When BaY2S4 (barium yttrium sulfide) (Pnma, no. 62) is calculated with HSEsol, the computed min. direct gap is 2.50 eV, the computed electronic band gap Eg with SOC included is 2.49 eV, the mass density is 4.22 g/cm3 and the energy relative to competing phases is -68 meV/atom. Measurements on BaY2S4 (Pnma) find a density of 4.03 g/cm³ (CaFe2O4 type, X-ray density).
We ran hybrid DFT (HSE06) on BaNi3(P2O7)2 (P2_1/c, no. 14) and found that its computed min. direct gap is 5.38 eV.